Crystal	Space group	Method	Result
Pd4Lu5Si6	C2/m	r²SCAN	unit cell volume 538.5 Å³; number of atoms in the cell 30; volume per atom 17.95 Å³
TcLiRb2O4	I-4	HSE	unit cell volume (16 atoms) 270.3 Å³